DFT results

r2SCAN predicts that AlNb2C MAX phase has a N(E_F) of 0.39 per eV per atom.
r2SCAN gives Ga4Ag (Cmcm) a N(E_F) of 0.29 per eV per atom.
r2SCAN predicts that In2Pd2Y (P21/m) has a N(E_F) of 0.35 per eV per atom.
r2SCAN predicts that zinc silicon arsenide (R3m) has a N(E_F) of 0.094 per eV per atom.
r2SCAN gives Y3Pd2Ag2 (Cmmm) a N(E_F) of 0.61 per eV per atom.
r2SCAN gives Fe2GaSi (P4/mmm) a N(E_F) of 0.71 per eV per atom.
r2SCAN+rVV10 gives ScLaTe2 (R3m) a N(E_F) of 0.44 per eV per atom.
r2SCAN gives Zr5NbRu6 (Immm) a N(E_F) of 0.41 per eV per atom.
r2SCAN gives ScCu5Ga7 (Imm2) a N(E_F) of 0.24 per eV per atom.
r2SCAN predicts that SrNbGe3 (P63/mmc) has a N(E_F) of 0.26 per eV per atom.
r2SCAN predicts that SnCu2Sr2 (Immm) has a N(E_F) of 0.26 per eV per atom.
r2SCAN predicts that SnAu5Y6 (Cmmm) has a N(E_F) of 0.55 per eV per atom.